* hR24-WB$_{3}$: r2SCAN bulk modulus 300 GPa